[revPBE] rhombohedral HfTaC2 in R-3m, #166: unit cell volume (hexagonal axes, Z = 3) = 143.3 Å³, volume per atom = 11.94 Å³
[DFT-PBEsol] ferroelectric orthorhombic hafnium oxide: unit cell volume (Z = 4) = 132.1 Å³
[MACE-MPA-0 (machine-learned potential)] tetragonal SrFePdGe2 in I-4m2, #119: cell volume = 193.9 Å³, number of formula units Z = 2, volume per atom = 19.39 Å³
[DFT-r2SCAN] ilmenite-type magnesium metasilicate: unit cell volume (hexagonal axes, 30 atoms) = 262.2 Å³, volume per atom = 8.740 Å³
[DFT (LDA)] rock-salt InAs in Fm-3m: volume of the unit cell (8 atoms) = 174.9 Å³
[r2SCAN+U] triclinic Cr3V(PO4)6 in P1, #1: volume of the unit cell (Z = 1) = 417.9 Å³, volume per atom = 12.29 Å³
[DFT-r2SCAN] orthorhombic RuRhAl4 in Cmmm, #65: volume of the conventional unit cell = 165.9 Å³, number of atoms in the cell = 12
[r2SCAN+D4] CoB in Pnma: unit cell volume = 59.92 Å³, number of atoms in the cell = 8
[rigid-ion Morse (force field)] Sr2SnTiO6 in Fm-3m: cell volume (40 atoms) = 509.4 Å³
[optB86b-vdW] (PI4)(PO2I2) in P1: unit cell volume (10 atoms) = 351.9 Å³
[PET-MAD-S 1.6 (machine-learned potential)] tetragonal Nb5Te4 in I4/m, #87: unit-cell volume (18 atoms) = 402.3 Å³
[DFT-r2SCAN] Ag2InTaO5 in P4mm: volume of the conventional unit cell = 129.9 Å³, number of atoms in the cell = 9, volume per atom = 14.44 Å³